[r²SCAN] rhombohedral Hf₂ZrZn₉ [No. 166]: magnitude of the spin contribution to the hafnium magnetic moment in the presence of SOC = 0.32 μ_B, magnitude of the spin contribution to the zirconium magnetic moment in the presence of SOC = 0.27 μ_B, net μ_spin (SOC) = 1.64 μB per formula unit
[r²SCAN] monoclinic Nb₈V₂W [No. 12]: magnitude of the spin contribution to the niobium magnetic moment in the presence of SOC = 0.09 μ_B, magnitude of the spin contribution to the vanadium magnetic moment in the presence of SOC = 1.45 μ_B
[r2SCAN+rVV10] orthorhombic CsNpCuPo₃ [No. 63]: magnitude of the spin contribution to the neptunium magnetic moment in the presence of SOC = 3.48 μ_B
[r2SCAN+U] K2NiWO2(PO4)2 [P41212]: magnitude of the spin contribution to the nickel magnetic moment in the presence of SOC = 1.72 μ_B, net μ_spin (SOC) = 2.00 μB per formula unit